Simulation summary

* LaW2B6 [Immm, #71]: r²SCAN E_hull 42 meV atom⁻¹, cohesive energy of the solid 6.81 eV/atom, density of states at the Fermi level 0.27 per eV per atom, bare linear specific-heat coefficient γb 5.67 mJ/(mol K²), theoretical density 9.81 g/cm³, ΔHf (incl. SOC) -0.461 eV/atom
* Fe3Cr2Sn(PO4)6 [P1, #1]: r²SCAN+U E_hull 71 meV atom⁻¹, density of states at the Fermi level 0.22 per eV per atom, bare linear specific-heat coefficient γb 18.7 mJ/(mol K²), theoretical density 3.64 g/cm³, ΔHf (incl. SOC) -2.237 eV/atom
* Dy3AlC [Pm-3m]: r²SCAN S_vib at 50 K 26.5 J/(mol K), S_vib at 100 K 69.5 J/(mol K), S_vib at 200 K 133.5 J/(mol K), S_vib at 298 K 177.5 J/(mol K), S_vib at 600 K 260.5 J/(mol K), S_vib at 1000 K 323.0 J/(mol K)
* W2C [Pbcn, #60]: r²SCAN E_hull 110 meV atom⁻¹, cohesive energy of the solid 7.86 eV/atom, density of states at the Fermi level 0.45 per eV per atom, bare linear specific-heat coefficient γb 3.21 mJ/(mol K²), theoretical density 16.89 g/cm³, ΔHf (incl. SOC) 0.016 eV/atom; vs measured: W2C (hexagonal): cohesive energy = 8.44 eV per atom (atomization energy from thermochemical data at 298 K), formation enthalpy = -26.4 kJ/mol (298 K); W2C (β): density = 17.34 g/cm³ (X-ray density)
* CoNiSi [Pnma, #62]: r²SCAN Cv (T = 50 K) 8.7 J/(mol K), Cv (T = 100 K) 31.5 J/(mol K), Cv (T = 200 K) 57.0 J/(mol K), Cv (T = 298 K) 65.7 J/(mol K), Cv (T = 600 K) 72.3 J/(mol K), Cv (T = 1000 K) 73.8 J/(mol K)
* DyRe2 [P63/mmc, #194]: r²SCAN (remark: 4f levels left out) E_hull 0.0 meV atom⁻¹, density of states at the Fermi level 0.72 per eV per atom, bare linear specific-heat coefficient γb 5.07 mJ/(mol K²), theoretical density 16.04 g/cm³, ΔHf (incl. SOC) -0.275 eV/atom
* Pd2AgSn [Fm-3m]: PBEsol+DMFT electronic specific heat coefficient Cel/T 3.284 mJ/(mol K²)
* CrP [Pnma, #62]: r²SCAN Cv (T = 50 K) 4.0 J/(mol K), Cv (T = 100 K) 18.2 J/(mol K), Cv (T = 200 K) 36.4 J/(mol K), Cv (T = 298 K) 43.0 J/(mol K), Cv (T = 600 K) 48.0 J/(mol K), Cv (T = 1000 K) 49.2 J/(mol K)
* amorphous Ge–Si–Sb–Se (27 at.% Ge, 22 at.% Si, 12 at.% Sb and 39 at.% Se): r²SCAN+rVV10 (remark: a learned potential made the glass) vibrational entropy S_vib at 300 K 4.29 k_B per atom, vibrational zero-point energy 34.2 meV atom⁻¹
* V3O4F2 [P-1]: r²SCAN+U E_hull 12 meV atom⁻¹, density of states at the Fermi level 0.03 per eV per atom, bare linear specific-heat coefficient γb 0.63 mJ/(mol K²), theoretical density 4.45 g/cm³
* Al4PAs3 [Pm, #6]: GGA-PBEsol minimum optical phonon frequency ω_min at the Γ point (imaginary modes negative) 68.78 1/cm, average high-frequency dielectric constant 9.272, directionally averaged linear coefficient of thermal expansion (CTE) at 300 K 3.683 ppm/°C, overall Grueneisen parameter (T = 300 K) 0.515, isobaric heat capacity Cp at T = 300 K 174.40 J/(mol K), entropy at 298.15 K 207.52 J/(mol K)
* amorphous Si–Sb–Te–Se (8 at.% Si, 59 at.% Sb, 28 at.% Te and 5 at.% Se): r²SCAN+rVV10 (remark: a learned potential made the glass) vibrational entropy S_vib at 300 K 5.60 k_B per atom, vibrational zero-point energy 21.3 meV atom⁻¹
* PdAuSb2 [P-3m1, #164], P = 2 GPa: PBEsol+DMFT electronic specific heat coefficient Cel/T 3.820 mJ/(mol K²)
* Sc6MgIn [P4/mmm, #123]: r²SCAN E_hull 40 meV atom⁻¹, cohesive energy of the solid 3.70 eV/atom, density of states at the Fermi level 0.87 per eV per atom, bare linear specific-heat coefficient γb 16.32 mJ/(mol K²), theoretical density 3.57 g/cm³
* L21 Mn2TiSi, double counting: fixed, bands: r2scan, kelvin: 600: r²SCAN+DMFT at 600 K with a fixed double counting magnetic-ion PDOS normalized to the total DOS at the poorer DMFT gap edge (0 when the gap is absent or determined by a wide band) 0.00 %, electronic heat capacity coefficient by DMFT 22.0 mJ/(mol K²)
* V2Mo4Al3C3 [C2/c]: r²SCAN E_hull 73 meV atom⁻¹, cohesive energy of the solid 5.77 eV/atom, density of states at the Fermi level 0.69 per eV per atom, bare linear specific-heat coefficient γb 19.4 mJ/(mol K²), theoretical density 6.53 g/cm³